Computed values

Within r2SCAN, Hf2FeSi2 [P4/mbm] is found to have a resistivity times mean free path along worst axis of 24.3 ×10⁻¹⁶ Ω m².
Within PBEsol, SrCu [R-3m] (-3% uniaxial strain along [0001]) is found to have a lowest optical phonon at the zone centre (negative if imaginary) of 74.41 cm⁻¹.